First-principles data

Formula  Space group  Method  Remark  Result
K$_2$Hg$_3$Ge$_2$Se$_8$  Aea2, no. 41  r2SCAN+rVV10  -  unit cell volume 1723 Å³; number of atoms in the cell 60
Ti$_2$N$_2$BrI  Pmm2, no. 25  r2SCAN+D3(BJ)  -  volume of the unit cell 116.7 Å³; number of formula units Z 1
ZrB$_4$  P4/mbm, no. 127  DFT (r2SCAN)  -  cell volume V (20 atoms) 187.2 Å³
MnCrB$_4$  P6/mmm, no. 191  hybrid DFT (HSE06)  doubtful  volume of the conventional unit cell 96.67 Å³; number of atoms in the cell 12
Co$_3$As  Pm$\bar{3}$n, no. 223  SevenNet-0 (machine-learned potential)  -  cell volume 92.09 Å³; number of formula units Z 2
CaGe$_4$Sb$_3$Te$_2$  R$\bar{3}$m, no. 166  DFT (r2SCAN)  -  unit cell volume (hexagonal axes, 30 atoms) 786.9 Å³
HfNiCuIn  F$\bar{4}$3m, no. 216  BLYP  -  unit cell volume 262.7 Å³; number of formula units Z 4; volume per atom 16.42 Å³
NaSrAlH$_2$F$_4$  P3, no. 143  r2SCAN+rVV10  -  cell volume V 329.9 Å³; number of formula units Z 3; volume per atom 12.22 Å³
Cd$_2$CoNpO$_6$  P2$_1$/c, no. 14  r2SCAN+U  -  unit-cell volume (Z = 2) 246.4 Å³
Ba$_3$Se$_2$Te  P$\bar{3}$m1, no. 164  DFT-LDA  -  volume of the unit cell 218.0 Å³; number of formula units Z 1
LuPd$_2$Sb  Fm$\bar{3}$m, no. 225  mBEEF  -  cell volume 293.8 Å³; number of formula units Z 4; volume per atom 18.36 Å³
Li$_4$UO$_5$  I4/m, no. 87  r2SCAN+D4  -  unit cell volume 196.7 Å³; number of formula units Z 2
Zn2SSe  Pmn21  revPBE  -  cell volume V 184.5 Å³; number of formula units Z 2
LaMo$_6$Se$_8$  R$\bar{3}$, no. 148  DFT (r2SCAN)  -  unit-cell volume (hexagonal axes, Z = 3) 958.5 Å³; volume per atom 21.30 Å³
vanadium(II) sulfide  P$\bar{6}$m2, no. 187  DFT-LDA  -  cell volume 24.90 Å³; number of formula units Z 1
In$_4$N$_3$Sb  Pmm2, no. 25  r2SCAN+SOC  -  volume of the conventional unit cell 152.9 Å³; number of formula units Z 1